Computed values

Within r²SCAN, InGa3As4 in Pmn21 is found to have a cell volume of 385.1 Å³ and a number of formula units Z of 2.
Within DFT-LDA, Hf3VN4 in Imm2 is found to have a cell volume (16 atoms) of 167.2 Å³.
FePt2Pd in P4/mmm was studied in r²SCAN (remark: not the ground state), where its cell volume (Z = 1) equals 58.08 Å³.
Cr in Im-3m was studied in MEAM (force field), where its cell volume (2 atoms) equals 23.91 Å³.
Within GGA-PBEsol, ordered Pb4CdTe0.5S1.5Se3 in Pm is found to have a cell volume (20 atoms) of 534.6 Å³ and a volume per atom of 26.73 Å³.
ZrS3 in P21/m was studied in PBE+D3(BJ), where its cell volume (Z = 2) equals 161.9 Å³.
Cs2Mn4Sb3H in Amm2 was studied in r2SCAN+rVV10, where its cell volume (20 atoms) equals 589.4 Å³.
Within GGA-PBE, K2TiBr6 in Fm-3m is found to have a cell volume of 1199 Å³ and a number of formula units Z of 4.
Within GFN1-xTB (tight binding), Ti4PbC3 in P63/mmc is found to have a cell volume of 194.7 Å³, a number of atoms in the cell of 16 and a volume per atom of 12.17 Å³.
Within optB88-vdW, Al6P5Sb in P3m1 is found to have a cell volume of 266.6 Å³, a number of formula units Z of 1 and a volume per atom of 22.22 Å³.
Mg(IO3)2 in P21 was studied in r2SCAN+U, where its cell volume equals 268.7 Å³ and its number of formula units Z equals 2.
Within r²SCAN, Hg3Ti6N4 in P63/mmc is found to have a cell volume (Z = 2) of 345.3 Å³ and a volume per atom of 13.28 Å³.
Within r2SCANh, MnH2 in Fm-3m is found to have a cell volume of 82.92 Å³ and a number of formula units Z of 4.
ScNbGa in P4/nmm was studied in OFR2, where its cell volume (Z = 2) equals 113.7 Å³.
LiRuAl2 in Fm-3m was studied in GGA-PBE, where its cell volume equals 219.2 Å³ and its number of formula units Z equals 4.
Within r2SCAN+rVV10, ordered CsAgI0.5Br1.5 in Pmma is found to have a cell volume of 548.2 Å³ and a number of atoms in the cell of 16.
Within HSE, Ba2AlO4 in I4/mmm is found to have a cell volume of 204.0 Å³ and a number of formula units Z of 2.
Within r²SCAN, KInMoWO8 in P3m1 is found to have a cell volume (12 atoms) of 213.3 Å³.
Within GGA-PBEsol, Ba4SiCl4 in C2/m is found to have a cell volume of 693.4 Å³, a number of atoms in the cell of 18 and a volume per atom of 38.52 Å³.
MgGe2SnSe5 in P3m1 was studied in DFT-LDA, where its cell volume (9 atoms) equals 197.4 Å³ and its volume per atom equals 21.94 Å³.
MnSn6 in Cmcm was studied in GGA-PBEsol, where its cell volume (Z = 4) equals 676.1 Å³.
Within PET-OMat-S (machine-learned potential), CuSn4 in P4/nbm is found to have a cell volume of 244.9 Å³ and a number of formula units Z of 2.
VRuSi in F-43m was studied in GGA-PBE, where its cell volume equals 187.0 Å³ and its number of formula units Z equals 4.
Within r²SCAN, ordered Ba0.5Sr0.5Be2N2 in P4/m is found to have a cell volume of 127.9 Å³ and a number of atoms in the cell of 10.
K3MnB2O6 in Pnnm was studied in PBE+U, where its cell volume equals 384.0 Å³ and its number of atoms in the cell equals 24.
Cs2CaSnH6 in Amm2 was studied in r²SCAN, where its cell volume equals 401.0 Å³ and its number of formula units Z equals 2.
Within GGA-PBEsol, CoIrF6 in R-3 is found to have a cell volume (hexagonal axes) of 293.1 Å³ and a number of formula units Z of 3.
B2NP in Pmn21 was studied in PET-MAD-S 1.6+D3(BJ) (machine-learned potential), where its cell volume (8 atoms) equals 68.72 Å³.
Cu4Zn3Al2 in P-3m1 was studied in PET-OMat-S (machine-learned potential), where its cell volume equals 118.8 Å³, its number of atoms in the cell equals 9 and its volume per atom equals 13.20 Å³.
Within PET-OMat-S+D3(BJ) (machine-learned potential), β-BiI in C2/m is found to have a cell volume (16 atoms) of 629.5 Å³ and a volume per atom of 39.34 Å³.
Ba3LaZr2Ti2N8 in Cm was studied in r²SCAN, where its cell volume (32 atoms) equals 529.9 Å³.
In3GaSe4 in I-42m was studied in r²SCAN, where its cell volume equals 435.8 Å³ and its number of formula units Z equals 2.